Computed values

* Mg₅Al₆O₁₄ [Pmma]: r²SCAN density ρ 3.57 g/cc, energy relative to competing phases 44 meV per atom, cohesive energy of the solid 5.96 eV per atom
* Ba₅Sb₄O₁₅ [P3̄m1]: r²SCAN density ρ 6.787 g/cc, nearest-neighbor distance averaged over all atoms 2.108 angstrom, unit cell dimension a 5.807 angstrom, unit-cell edge length c 11.84 angstrom, mean first-shell distance ⟨R⟩ for the Sb site 1.976 angstrom